First-principles data

Within EAM (force field), Co3PtNi2 (P3m1) is found to have an incompressibility of 176 GPa.
C12H8CoN10 (C2/m) was studied in hybrid DFT (HSE06), where its high-frequency dielectric constant ε_∞ equals 2.83, its real part of the refractive index equals 1.68, its Δn equals 0.095, its R (below E_g) equals 0.065 and its electronic polarizability equals 31.9 Å³ per formula unit.
Zn3Fe8GaO16 (Pm) was studied in r2SCAN+U, where its one-dimensional r.m.s. amplitude of vibration of zinc atoms at 298 K equals 0.074 Å, its one-dimensional r.m.s. amplitude of vibration of iron atoms at 298 K equals 0.069 Å, its one-dimensional r.m.s. amplitude of vibration of gallium atoms at 298 K equals 0.063 Å and its one-dimensional r.m.s. amplitude of vibration of oxygen atoms at 298 K equals 0.071 Å.
Within r2SCAN+rVV10, BaCaCdP2 (Cmc21) is found to have an EFG V_zz (Ba) of 5.61 ×10²¹ V/m², a η_Q(Ba) of 0.93, a Ba NQCC (absolute value) of 32.0 MHz, a highest pure quadrupole resonance frequency of barium of 18.2 MHz, an EFG V_zz (Ca) of 1.38 ×10²¹ V/m² and a η_Q(Ca) of 0.39.
Within DFT (r2SCAN), TaVSi4 (P6422) is found to have a V/N of 13.6 A^3/atom.
Within r2SCAN+rVV10, Ge3N4 (10-10) (P31c) with a Ta2AlC (0001) (P63/mmc) overlayer is found to have a shortest nearest-neighbor distance across the interface of 2.05 Å and a potential step due to the interface dipole of 1.21 eV.
Within DFT (r2SCAN), VPt9Ga2 (P4/mmm) is found to have an elastic stiffness constant C11 of 340 GPa, an elastic stiffness constant C12 of 195 GPa, an elastic stiffness constant C13 of 196 GPa, an elastic stiffness constant C33 of 334 GPa, an elastic stiffness constant C44 of 93.4 GPa and an elastic stiffness constant C66 of 103 GPa.
Within r2SCAN+rVV10 with HSE06 band edges, Ca2Ge (001) (Pnma) deposited on CuBSe2 (110) (I-42d) is found to have a valence band offset (film relative to the substrate) of 1.21 eV and a conduction band offset (film relative to the substrate) of -0.438 eV.
lithium indate (I41/amd) was studied in G0W0 from r2SCAN, where its theoretical E_g,dir − E_g (G0W0, no excitonic effects) equals 0.65 eV.
MgIn4 (I4/m) was studied in DFT (r2SCAN), where its In NQCC (absolute value) equals 50.7 MHz and its highest pure quadrupole resonance frequency of indium equals 8.41 MHz.
Within DFT (r2SCAN), CaCo2GeP (I4mm) is found to have a bulk resistivity times mean free path along the axis where the product is largest of 17.4 ×10⁻¹⁶ Ω m².
Hf4BN3 (Pm-3m) was studied in PBEsol + SOC, where its (1/ρ)(dρ/dT) at 300 K equals 0.44 % per K, its 77 K resistivity equals 2.3 μΩ-cm, its 8 nm wire resistivity at 300 K along the best of three axes equals 30 μΩ-cm, its 300 K current-weighted mean free path of conduction electrons equals 7.0 nm, its transport relaxation time τ_tr (Drude model, 300 K) equals 8.2 fs and its electronic contribution to the thermal conductivity at 300 K (Wiedemann–Franz law) equals 38 W/mK.
iron monoaluminide (P4/mmm) was studied in DFT (r2SCAN), where its ρ_calc equals 5.44 g cm⁻³, its decomposition energy ΔE_d (compound minus competing phases) equals 56 meV per atom, its cohesive energy E_c equals 4.33 eV atom⁻¹ and its density of states at the Fermi level equals 0.50 per eV per atom. Experiment gives FeAl (Pm-3m) a density of 5.56 g/cm³.
Within DFT (r2SCAN), Ba2Sr6PdPt (Fm-3m) is found to have a total spin magnetization with SOC of 0.66 μB per formula unit.
Within DFT (PBEsol), a (010) slab of PtPd5 (C2/m) (12.4 Å thick film) is found to have an average DOS within approximately ±0.2 eV of the Fermi level of 2.177 states/eV per atom.
Within DFT (r2SCAN), TmCoSi2 (Cmcm) is found to have a minimum plasma energy ħω_p over all directions of 2.82 eV, a max. eigenvalue of the ω_p tensor of 6.00 eV, a plasma frequency for light polarized along a of 5.15 eV, a plasma frequency for light polarized along b of 2.82 eV, an ω_p (E ∥ c) of 6.00 eV and an rms group velocity of electrons at the Fermi energy of 5.83 10⁵ m/s.